Calculated properties

compound & space group & method & result \\
\hline
Ta2CuB2 & R-3m & r2SCAN & volume of the conventional unit cell (hexagonal axes) 179.6 Å³; number of formula units Z 3 \\
AlNi₂SrSi & P4/nmm & r2SCAN & unit cell volume 182.1 Å³; number of atoms in the cell 10; volume per atom 18.21 Å³ \\